At the r²SCAN level, Y3Rh3Ga8 (Immm) shows a L* of 77, a colour parameter a* of 3, a color parameter b* of 0.00 and a CIELAB chroma C* of 3.

According to r2SCAN+rVV10, La4IrPtSe2 (P2/m) has a L* of 58, a colour parameter a* of -3, a color parameter b* of -12 and a CIELAB chroma C* of 13.

At the r²SCAN level, SrMg4In15 (P4/mmm) shows a L* of 95, a colour parameter a* of 0.00, a color parameter b* of 1 and a CIELAB chroma C* of 1.

At the r2SCAN+rVV10 level, Ti2NbS6 (C2/m) shows a L* of 70, a colour parameter a* of -2, a color parameter b* of 26 and a CIELAB chroma C* of 26.

At the r²SCAN level, WMo2 (Cmcm) shows a L* of 80, a colour parameter a* of 1, a color parameter b* of 0.00 and a CIELAB chroma C* of 1.

At the r²SCAN level, PbFCl-type EuOCl (P4/nmm) shows a L* of 41, a colour parameter a* of 2, a color parameter b* of 5 and a CIELAB chroma C* of 5.